| Crystal | Space group | Functional | Average volume per atom [Å3/atom] |
|---|---|---|---|
| La6Sn3S2 | I4/mmm, No. 139 | MACE-MPA-0 (machine-learned potential) | 34.4 |
| LiHgPdF6 | P42nm | r2SCAN meta-GGA | 13.2 |